Within DFT-r2SCAN, EuTa6O16 (Amm2, orthorhombic) is found to have a magnetic moment on the europium atom of 6.65 μB.